r²SCAN+rVV10 predicts that Ag2CdSiSe4 [I-4] has a unit-cell volume (16 atoms) of 405.1 Å³.
DFT (r2SCAN) predicts that YMg₄Ag₂ [Cmmm] has a unit-cell volume of 311.4 Å³ and a number of atoms in the cell of 14.
PET-MAD-S 1.6 (machine-learned potential) predicts that BaLa2SnO6 [R3] has a unit-cell volume (hexagonal axes) of 506.8 Å³, a number of atoms in the cell of 30 and a volume per atom of 16.89 Å³.
PBE+D3(BJ) gives W3MoS4O4 [Cm] a unit-cell volume of 352.7 Å³ and a number of formula units Z of 2.
DFT (r2SCAN) gives LuTiSn [P4/nmm] a unit-cell volume (Z = 2) of 137.6 Å³.
PET-OMat-S (machine-learned potential) predicts that Hg₂SnSiAs₄ [I-42m] has a unit-cell volume of 440.2 Å³ and a number of formula units Z of 2.
DFT-PBEsol predicts that SnGeS₂ [Cm] has a unit-cell volume of 174.0 Å³ and a number of formula units Z of 2.
DFT (r2SCAN) predicts that Ca₂AuAl [Amm2] has a unit-cell volume (8 atoms) of 214.6 Å³ and a volume per atom of 26.83 Å³.
r²SCAN+rVV10 predicts that yttrium borate [Pnma] has a unit-cell volume (Z = 4) of 237.8 Å³.
LAK gives Ni₂AgSn [P6₃/mmc] a unit-cell volume of 130.1 Å³ and a number of atoms in the cell of 8.
DFT (r2SCAN) predicts that Mg₁₆InAl₁₂ [Cm] has a unit-cell volume of 1148 Å³, a number of atoms in the cell of 58 and a volume per atom of 19.80 Å³.
PET-OMat-S+D3(BJ) (machine-learned potential) predicts that ScSbSe₂Te [R3m] has a unit-cell volume (hexagonal axes) of 393.3 Å³ and a number of atoms in the cell of 15.
HSEsol predicts that In₂TeS₂ [I4₁md] has a unit-cell volume (Z = 4) of 621.4 Å³.
RPBE predicts that TaMoN₂ [P6₃/mmc] has a unit-cell volume of 85.48 Å³, a number of formula units Z of 2 and a volume per atom of 10.69 Å³.
DFT (r2SCAN) predicts that Ti₄Nb₃ [R-3m] has a unit-cell volume (hexagonal axes, Z = 3) of 366.8 Å³.
DFT (LDA) predicts that Li₄Mg₂ZnCdAs₄ [I-42m] has a unit-cell volume (24 atoms) of 438.9 Å³ and a volume per atom of 18.29 Å³.
rigid-ion Morse (force field) gives MgNiFe₄O₈ [R3m] (remark: not the ground state) a unit-cell volume (hexagonal axes, 42 atoms) of 425.4 Å³ and a volume per atom of 10.13 Å³.
PET-OMat-S (machine-learned potential) gives Ru3Ge [Pm-3m] a unit-cell volume of 56.74 Å³ and a number of formula units Z of 1.
DFT-PBEsol gives Hf₄CN [Cmmm] a unit-cell volume (12 atoms) of 186.2 Å³.
r²SCAN+U predicts that BeMnAl₂O₆ [P-1] has a unit-cell volume of 170.4 Å³ and a number of atoms in the cell of 20.
HSE06+D3 gives γ-tin(II) fluoride [P4₁2₁2] a unit-cell volume (Z = 4) of 215.6 Å³ and a volume per atom of 17.97 Å³.
PET-OMat-S (machine-learned potential) predicts that Mg5Zn2Se7 [Immm] has a unit-cell volume (28 atoms) of 574.2 Å³.
WC predicts that antimony [P4/mmm] has a unit-cell volume of 28.69 Å³, a number of atoms in the cell of 1 and a volume per atom of 28.69 Å³.
DFT (r2SCAN) predicts that Cr₂P₅O₁₆ [P2/c] has a unit-cell volume (46 atoms) of 616.4 Å³.
HSE06+D3(BJ) predicts that Mo₃SnS₇Te [P3m1] has a unit-cell volume of 221.2 Å³ and a number of atoms in the cell of 12.
DFT-PBEsol gives Rb₂OsO₂F₄ [C2/m] (remark: doubtful: two programs disagree under PBEsol) a unit-cell volume of 286.1 Å³ and a number of atoms in the cell of 18.
DFT-PBE gives Y₆TaNbO₁₄ [C2/m] a unit-cell volume (44 atoms) of 589.3 Å³ and a volume per atom of 13.39 Å³.
r²SCAN+rVV10 gives Li3Rh4AgCd4Sn4 [P-42m] a unit-cell volume of 269.4 Å³ and a number of formula units Z of 1.
DFT-PBEsol predicts that Ca₂RuTaO₆ [P4/mmm] has a unit-cell volume of 122.3 Å³ and a number of atoms in the cell of 10.
DFT (r2SCAN) gives BaSrCu₄O₄ [I-4m2] a unit-cell volume of 312.5 Å³, a number of formula units Z of 2 and a volume per atom of 15.63 Å³.
r²SCAN+rVV10 predicts that LaTh₂Ni [Pnma] has a unit-cell volume of 438.4 Å³, a number of formula units Z of 4 and a volume per atom of 27.40 Å³.
hybrid DFT (HSE06) predicts that LiScS2 [I-42d] has a unit-cell volume of 367.0 Å³ and a number of atoms in the cell of 16.